- Al₃Ge₂La₃Rh [#189]: r2SCAN field gradient Vzz (Al) -2.89 ×10²¹ V/m², field gradient's asymmetry (Al) 0.13, quadrupole coupling size (Al) 10.2 MHz, highest NQR line (Al) 3.06 MHz, field gradient Vzz (Ge) -13.5 ×10²¹ V/m², field gradient's asymmetry (Ge) 0.00
- CaMgO2 [Pnma]: r2SCAN nearest neighbours (Mg–O) 2.02 Å, nearest neighbours (Ca–O) 2.36 Å